When Li2AlF5 in Cmcm is calculated with r²SCAN, the electron density-of-states effective mass is 0.68 m_e, the effective density of states for electrons at T = 300 K is 1.4e+19 cm^-3, the splitting between the lowest and second-lowest conduction bands is 1.11 eV, the m<sub>h</sub>* is 6.4 m_e, the valence band DOS mass is 8.0 m_e and the effective density of states in the valence band at 300 K is 5.7e+20 cm^-3.